Computed values

PBEsol gives ThCuSn in No. 187 a conventional cell volume (6 atoms) of 138.0 Å³.
HISS gives MgHg4S4Se in No. 160 a conventional cell volume (hexagonal axes, 30 atoms) of 765.2 Å³.
r2SCAN predicts that La2MnCd2P4 in No. 194 has a conventional cell volume (Z = 2) of 440.6 Å³.
BEEF-vdW predicts that AgHg2InSe2S2 in No. 42 has a conventional cell volume of 921.4 Å³ and a number of formula units Z of 4.
MACE-MPA-0 (machine-learned potential) gives NbRu2Al in Fm-3m a conventional cell volume (Z = 4) of 237.8 Å³ and a volume per atom of 14.86 Å³.
r2SCAN predicts that KCaSb in P63/mmc has a conventional cell volume of 192.8 Å³ and a number of atoms in the cell of 6.
PBEsol gives Ru4Ag2Cu5Ni in No. 8 a conventional cell volume of 313.4 Å³ and a number of formula units Z of 2.
PBEsol gives BaCdSn in No. 186 a conventional cell volume (6 atoms) of 186.0 Å³ and a volume per atom of 31.00 Å³.
SevenNet-l3i5 (machine-learned potential) predicts that TaSbS5 in No. 107 has a conventional cell volume of 528.7 Å³, a number of atoms in the cell of 14 and a volume per atom of 37.76 Å³.
LDA gives H5AsP2O10 in No. 2 a conventional cell volume of 165.5 Å³ and a number of formula units Z of 1.
PBEsol+U predicts that LiOsF6 in P312 has a conventional cell volume (Z = 1) of 98.00 Å³.
PBEsol predicts that monoclinic Ag2Te has a conventional cell volume (Z = 4) of 261.0 Å³.
r2SCAN predicts that LaPdGe in No. 194 has a conventional cell volume (6 atoms) of 138.9 Å³.
PBE gives cubic double perovskite ScPb2SbO6 a conventional cell volume (40 atoms) of 545.4 Å³.
r2SCAN+SOC gives Pt7Sn3 in C2/m a conventional cell volume (Z = 2) of 338.1 Å³ and a volume per atom of 16.90 Å³.
MACE-MPA-0 (machine-learned potential) predicts that Li8SnGeO8 in Amm2 has a conventional cell volume of 381.2 Å³ and a number of atoms in the cell of 36.
rev-vdW-DF2 predicts that Ti3Sn4Ge2F24 in No. 14 has a conventional cell volume of 980.8 Å³ and a number of atoms in the cell of 66.
r2SCAN+rVV10 predicts that 1T-PdS2 has a conventional cell volume of 52.54 Å³ and a number of atoms in the cell of 3.
r2SCAN predicts that ZrPt in No. 221 has a conventional cell volume (2 atoms) of 37.34 Å³.
PET-OMat-S (machine-learned potential) gives InGaPSb in No. 156 a conventional cell volume of 113.7 Å³, a number of formula units Z of 1 and a volume per atom of 28.42 Å³.
HSE06 predicts that CaGa2 in No. 191 (remark: doubtful: it relaxed to a cell whose proportions differ from the given one's by over 8%) has a conventional cell volume of 69.97 Å³, a number of formula units Z of 1 and a volume per atom of 23.32 Å³.
BEEF-vdW predicts that CdGa4Bi4Se in No. 160 has a conventional cell volume (hexagonal axes) of 1016 Å³ and a number of formula units Z of 3.
r2SCAN gives La2AlSn in Amm2 a conventional cell volume of 248.9 Å³ and a number of formula units Z of 2.
GFN1-xTB (tight binding) predicts that ordered Sn0.25Si0.75C in No. 156 has a conventional cell volume (8 atoms) of 93.97 Å³.
PBE predicts that GaVO4 in No. 65 has a conventional cell volume of 122.4 Å³ and a number of formula units Z of 2.
r2SCAN predicts that Ta4Nb3Co6 in No. 166 has a conventional cell volume (hexagonal axes) of 555.8 Å³ and a number of formula units Z of 3.
r2SCAN gives Mg3Cd3S5Se in No. 156 a conventional cell volume (12 atoms) of 295.1 Å³ and a volume per atom of 24.59 Å³.
PBEsol gives Ag2GeS2Se in Cmc21 a conventional cell volume of 545.4 Å³, a number of atoms in the cell of 24 and a volume per atom of 22.73 Å³.
r2SCAN predicts that La3Pd2 in C2/m has a conventional cell volume (Z = 4) of 573.6 Å³.
PBEsol gives USbSe in No. 129 a conventional cell volume of 141.8 Å³, a number of atoms in the cell of 6 and a volume per atom of 23.63 Å³.
r2SCAN predicts that Zr6Rh2N in P21/c has a conventional cell volume (Z = 2) of 346.0 Å³ and a volume per atom of 19.22 Å³.
PBEsol gives ordered SnSe0.8Te0.2 in No. 119 a conventional cell volume of 563.6 Å³ and a number of atoms in the cell of 20.